{"compound": "PuI2", "space_group": "P63mc", "method": "HSE06", "calculated band gap [eV]": 0.20}
{"compound": "SrIr2O6", "space_group": "P-31m", "system": "(2-1-14) surface, ending in SrO (out of SrIr2O2) over 2 O, Ir2O (out of SrIr2O2) and 2 O", "method": "r2SCAN", "outer atoms move out from slab middle (Sr) [Å]": -0.56, "outer atoms move out from slab middle (O) [Å]": -0.18}